{"formula": "CuAlTe2", "sg": "I-42d", "case": "light: 520, lifetime: 1, gap: HSE06, bands: semilocal", "xc": "HSE06, with r²SCAN's spin-orbit correction", "computed absorber band gap in the cell [eV]": 2.06, "experiment": "band gap = 2.06 eV (chalcopyrite, 300 K)"}